crystal; symmetry; theory; result
orthorhombic Ca6Au5Bi; Cmmm, No. 65; r²SCAN; "energy above the ground-state hull 52 meV atom⁻¹; energy of cohesion 3.50 eV per atom; N(EF) 0.48 per eV per atom; γ_band 13.4 mJ/(mol K²); calculated density 8.04 g/cc; formation energy with SOC -0.840 eV per atom"
tetragonal Y2Mg; P4/mmm, No. 123; r²SCAN; "energy above the ground-state hull 17 meV atom⁻¹; energy of cohesion 3.37 eV per atom; N(EF) 1.05 per eV per atom; γ_band 7.41 mJ/(mol K²); calculated density 3.76 g/cc"
rhombohedral CrS2 (chromium disulfide); R-3m, No. 166; r2SCAN+rVV10; "energy above the ground-state hull 150 meV atom⁻¹; energy of cohesion 4.03 eV per atom; N(EF) 0.53 per eV per atom; γ_band 3.72 mJ/(mol K²); calculated density 3.56 g/cc"
orthorhombic AgPdTe2; Pmma, No. 51; r²SCAN; "energy above the ground-state hull 64 meV atom⁻¹; energy of cohesion 3.07 eV per atom; N(EF) 0.48 per eV per atom; γ_band 4.52 mJ/(mol K²); calculated density 8.30 g/cc; formation energy with SOC -0.189 eV per atom"
Ca2MgSbO6; P21/c; r²SCAN; "energy above the ground-state hull 75 meV atom⁻¹; energy of cohesion 5.01 eV per atom; N(EF) 0.45 per eV per atom; γ_band 10.6 mJ/(mol K²); calculated density 4.47 g/cc; formation energy with SOC -2.459 eV per atom"
cubic Y4NiAg; F-43m, No. 216; r²SCAN; "energy above the ground-state hull 0.0 meV atom⁻¹; energy of cohesion 4.25 eV per atom; N(EF) 0.82 per eV per atom; γ_band 11.64 mJ/(mol K²); calculated density 5.78 g/cc"
rhombohedral GaAl4; R-3m, No. 166; r²SCAN; "energy above the ground-state hull 36 meV atom⁻¹; energy of cohesion 3.41 eV per atom; N(EF) 0.40 per eV per atom; γ_band 4.75 mJ/(mol K²); calculated density 3.65 g/cc"
ScPd15Cu4; P4/mmm; r²SCAN; "energy above the ground-state hull 18 meV atom⁻¹; energy of cohesion 4.28 eV per atom; N(EF) 0.95 per eV per atom; γ_band 44.8 mJ/(mol K²); calculated density 10.89 g/cc"
tetragonal La2Ni4CuP3; P-4m2, No. 115; r²SCAN; "energy above the ground-state hull 51 meV atom⁻¹; energy of cohesion 4.96 eV per atom; N(EF) 0.48 per eV per atom; γ_band 11.3 mJ/(mol K²); calculated density 7.23 g/cc"
Y2HfInN; P4/mmm; r²SCAN; "energy above the ground-state hull 112 meV atom⁻¹; energy of cohesion 5.37 eV per atom; N(EF) 0.54 per eV per atom; γ_band 6.35 mJ/(mol K²); calculated density 7.76 g/cc; formation energy with SOC -1.016 eV per atom"
orthorhombic NbFeNiIr; Pmmm, No. 47; r²SCAN; "energy above the ground-state hull 54 meV atom⁻¹; energy of cohesion 6.03 eV per atom; N(EF) 0.39 per eV per atom; γ_band 3.72 mJ/(mol K²); calculated density 12.39 g/cc; formation energy with SOC -0.314 eV per atom"
monoclinic Sr4PtI4; C2/m, No. 12; r2SCAN+rVV10; "energy above the ground-state hull 8 meV atom⁻¹; energy of cohesion 3.71 eV per atom; N(EF) 0.21 per eV per atom; γ_band 4.41 mJ/(mol K²); calculated density 5.02 g/cc; formation energy with SOC -1.492 eV per atom"
trigonal Co2Rh7; P-31m, No. 162; r²SCAN; "energy above the ground-state hull 43 meV atom⁻¹; energy of cohesion 5.25 eV per atom; N(EF) 1.05 per eV per atom; γ_band 22.32 mJ/(mol K²); calculated density 11.65 g/cc"
orthorhombic NaCuZrTeSe2; Cmcm, No. 63; r²SCAN; "energy above the ground-state hull 18 meV atom⁻¹; energy of cohesion 4.12 eV per atom; N(EF) 0.05 per eV per atom; γ_band 0.66 mJ/(mol K²); calculated density 5.28 g/cc; formation energy with SOC -1.115 eV per atom"
orthorhombic SrAg7Al5; Imm2, No. 44; r²SCAN; "energy above the ground-state hull 5 meV atom⁻¹; energy of cohesion 3.23 eV per atom; N(EF) 0.28 per eV per atom; γ_band 8.6 mJ/(mol K²); calculated density 6.91 g/cc"
tetragonal Mn2CoAl3; P4/mmm, No. 123; r²SCAN; "energy above the ground-state hull 14 meV atom⁻¹; energy of cohesion 4.04 eV per atom; N(EF) 0.36 per eV per atom; γ_band 5.16 mJ/(mol K²); calculated density 5.32 g/cc"